[r²SCAN] Ag3Cu (Pmmn, no. 59): unit cell volume = 127.4 Å³, number of formula units Z = 2, volume per atom = 15.92 Å³
[LDA] In4B3P7 (Cm, no. 8): unit-cell volume = 511.0 Å³, number of formula units Z = 2
[PET-OMat-S (machine-learned potential)] Y2Rh2Au (P4/mbm): unit cell volume = 204.2 Å³, number of atoms in the cell = 10
[GGA-PBE] simple hexagonal Si (P6/mmm, no. 191): unit cell volume (1 atom) = 15.09 Å³
[B3LYP] P-phase NaNbO3 (Pbcm): volume of the conventional unit cell = 484.8 Å³, number of atoms in the cell = 40
[GGA-PBEsol] PbZn4Se5 (I-4m2, no. 119): unit-cell volume (20 atoms) = 498.7 Å³, volume per atom = 24.93 Å³
[MACE-MPA-0 (machine-learned potential)] 4H-SiC: unit-cell volume (Z = 4) = 84.64 Å³
[r²SCAN] RbN3 (P4/mmm, no. 123): unit cell volume (4 atoms) = 77.92 Å³
[LDA] Ca2SnGeSe4 (P2/m, no. 10): volume of the unit cell (8 atoms) = 195.0 Å³
[GGA-PBEsol] InAlSe3 (P63/mmc, no. 194): volume of the unit cell (Z = 2) = 240.7 Å³, volume per atom = 24.07 Å³
[GGA-PBE] PbSn4Te5 (I4/mmm, no. 139): volume of the conventional unit cell = 665.9 Å³, number of atoms in the cell = 20
[r²SCAN] Cd4MgSe5 (I-4, no. 82): volume of the unit cell (20 atoms) = 566.4 Å³